First-principles data

With DFT-r2SCAN, we obtain for thortveitite-type Cd2As2O7 in C2/m a ΔE(VB1–VB2) of 0.31 eV.

With r2SCAN with HSE06 band edges, we obtain for a film of In3Ti on a-ZrO2 (remark: a learned potential made the glass; doubtful) a p-type Schottky barrier height of 4.02 eV.

Calculations on the indium chromium titanium sulfide In2Cr2TiS6 in C2/m with DFT-r2SCAN yield an average QTAIM charge of In of 0.76 e, an average QTAIM charge of Cr of 1.40 e, an average QTAIM charge of Ti of 1.87 e and an average QTAIM charge of S of -1.03 e.

Calculations on the calcium vanadium oxide CaV2O5 in Pmmn with r2SCAN+U yield a Curie-Weiss temperature θ_CW of -36 K.